ZrNb5C5 in C2/m | r²SCAN | bulk modulus 259 GPa
La3BC3 in Cmcm | r²SCAN | bulk modulus 94 GPa
ZnAsP in Cm, #8 | GGA-PBEsol | bulk modulus 76 GPa
C10H8Cl2Fe in C2/c, #15 | r2SCAN+rVV10 | bulk modulus 14 GPa
BaYAgO3 in P21/m, #11 | r²SCAN | bulk modulus 91 GPa
Ni12Al4C in P4/mmm, #123 | r²SCAN | bulk modulus 202 GPa
FeRh5 in Cmmm, #65 | r²SCAN | bulk modulus 255 GPa
InGa5P4As2 in P1 | GGA-PBEsol | bulk modulus 76 GPa
CuSnSb in P3m1 | HSE (remark: doubtful: it relaxed to a cell whose proportions differ from the given one's by over 8%) | bulk modulus 37 GPa
Cu4TeSeS2 in I-4 | r²SCAN | bulk modulus 80 GPa
Sr2Pd4CuP3 in P-4m2, #115 | r²SCAN | bulk modulus 108 GPa
CaIr2O6 in P-31m, #162 | MACE-MPA-0 (machine-learned potential) | bulk modulus 90 GPa